Computed values

LDA run on Cr3Pd (No. 223), lattice fixed to that of V3Pd finished: magnetic moment = 0.0 μB per atom
r2SCAN shifted to the HSE06 gap run on Na5Li3Br8 (No. 166) finished: onset of direct absorption at 1 per μm = 5.61 eV, theoretical onset above band gap = 0.01 eV, onset of direct absorption at 10 per μm = 6.30 eV, direct absorption at 589 nm = 0.00 per μm, efficiency of an ideal solar cell 0.5 μm thick by direct absorption = 0.0 %
r2SCAN run on Cu2CdGeTeS3 (No. 8) finished: density = 5.11 g/cm³, energy above competing phases = 41 meV/atom, cohesive energy = 3.39 eV/atom
r2SCAN with spin–orbit coupling run on MnNiGa2 (No. 123) finished: orbital moments (spins along c, Ni) = 0.007 μB, orbital moments (spins along a, Ni) = 0.007 μB